Simulation summary

With DFT-r2SCAN, we obtain for Al₃Cu₂Hf₃ in Cmcm a Fermi-level DOS including spin-orbit effects of 0.62 per eV per atom and a cohesion energy calculated with SO coupling of 4.97 eV/atom. With DFT-r2SCAN, we obtain for SrV₂O₆ (strontium metavanadate) in C2/m a bulk modulus K of 26 GPa. Calculations on VCr₃AlSe₈ in R3m with DFT-r2SCAN yield a magnetization of 0.42 T. With r²SCAN with HSE06 band edges, we obtain for Al_{Ga} in AlGa₇O₁₂ in P1̄ (2i site at (0.09, 0.09, 0.7), under the growth conditions most favorable for the defect) an E_form (E_F at midgap) of 0.00 eV. Calculations on Vac_{S}× in SiS₂ (silicon disulfide) in P2₁/c (Wyckoff position 4e at (0.25, 0.14, 0.49), S-rich limit) with r²SCAN+rVV10 yield a defect formation energy (no ionic relaxation) of 3.46 eV and a change in total magnetization of 0.0 μB. Calculations on lead(001) in contact with scheelite-structured calcium molybdate (001) with r²SCAN+rVV10 with HSE06 band edges yield an n-SBH of 0.52 eV. Calculations on Hf2MnPd in Fm-3m with DFT-r2SCAN yield an ε_2 at 3 eV excluding the intraband (Drude) term of 13 and an ε_2 at 5 eV excluding the intraband (Drude) term of 8.1. With DFT-r2SCAN, we obtain for Sn₂IrRhCa in P4/nmm a Ca 3d projected DOS at the Fermi level (states/eV per Ca atom) of 0.33, a Rh 4d projected DOS at the Fermi level (states/eV per Rh atom) of 0.31, an Ir 5d projected DOS at the Fermi level (states/eV per Ir atom) of 0.49, a Sn 5s projected DOS at the Fermi level (states/eV per Sn atom) of 0.043 and a Sn 5p projected DOS at the Fermi level (states/eV per Sn atom) of 0.39.